DFT results

Within DFT (r2SCAN), Li2Sr2BeO4 [No. 2] is found to have a density of 4.22 g cm⁻³, a decomposition energy (negative if stable) of 88 meV atom⁻¹ and a cohesive energy (E_coh) of 5.00 eV per atom.
HfW3O8 [No. 156] (temperature: 300) was studied in PET-MAD, anharmonic (SCPH), on a structure that the potential relaxed and DFT didn't, where its static frequency of the softest supercell mode at 300 K from SCPH with an MLIP equals 54 cm⁻¹, its SCPH static frequency of the lowest cell-doubling phonon at 300 K with an MLIP equals 63 cm⁻¹, its static frequency of the lowest-lying zone-centre optic mode, provided it is polar, at 300 K by SCPH with a machine-learning interatomic potential equals 123 cm⁻¹, its lattice anharmonicity σ from SCPH calculations at 300 K with a machine-learned force field equals 0.19, its vibrational free energy at 300 K from SCPH with a machine-learned potential equals 46.9 meV atom⁻¹ and its SCPH stabilisation temperature with a machine-learned force field equals 0.0 K.